First-principles data

Calculations on monoclinic NaO3 (sodium ozonide) (space group P21) with AM05 yield a cell volume of 112.5 Å³, a number of formula units Z of 2 and a volume per atom of 14.06 Å³.